[r2SCAN shifted to the HSE06 gap] barium calcium fluoride Ba₄CaF₁₀ (space group #87): long-wavelength index of refraction = 1.50, optical permittivity ε_opt = 2.25, optical constant n at 589 nm = 1.51, zero-frequency electronic birefringence Δn(0) = 0.000, double refraction for 589 nm light = 0.001, Abbe number Vd = 92
[hybrid DFT (HSE06)] magnesium mercury zinc sulfide Mg₂HgZn₅S₈ (space group #156), substitutional Sb on the S site (site 3 of 8), on 1 of 24 sublattice sites (remark: doubtful): total magnetization of the cell = 0.000 μB, largest local magnetic moment (spin contribution) = 0.000 μB
[r2SCAN+rVV10] yttrium bismuth telluride Y₂BiTe (space group #166): electronic density of states N(EF) with SO coupling = 0.41 per eV per atom
[DFT (r2SCAN)] Ti-Rh-Pt-Ga compound Ti₂RhPtGa₂ (space group #187): magnetic moment = 0.00 μB/atom
[hybrid DFT (HSE06)] silver lead cadmium fluoride Ag₂PbCdF₈ (space group #119): calculated direct gap Eg^dir = 0.81 eV, calculated band gap with SOC = 0.74 eV, calculated lowest direct energy gap with spin–orbit effects = 0.74 eV
[DFT (r2SCAN)] Ca2MgNi4As3 (space group P-4m2): shear modulus = 42.8 GPa, modulus of elasticity = 113 GPa, negative ratio of transverse to axial strain = 0.32, density = 5.76 g/cm^3, hydrostatic bulk modulus = 102 GPa, universal elastic anisotropy index = 0.34
[DFT (r2SCAN)] barium calcium vanadium oxide BaCa₂V₂O₈ (space group #148), temperature: 300 K: 3rd-order/2nd-order force ratio in percent for thermal displacements with classical statistics = 15, percent 4-phonon contribution to τ⁻¹ of heat-carrying phonons = 13, percentage of lattice thermal conductivity from wave-like tunnelling = 18
[PET-MAD-S 1.6+D3(BJ) (machine-learned potential)] strontium titanium oxide Sr₂TiO₄ (space group #55): lowest zone-center optical phonon frequency (negative if imaginary) = -268.1 1/cm